DFT results

- AlGa₂In₂Sb₅ in I4̄m2: PBEsol lowest zone-center optical phonon frequency (negative if imaginary) 35.20 cm-1, isotropically averaged linear thermal expansion coefficient (TEC) at 300 K 4.505 10⁻⁶/K, overall Grueneisen parameter (T = 300 K) 0.512, heat capacity at constant pressure (300 K) 238.2 J/(mol K), S at 298.15 K 407.9 J/(mol K)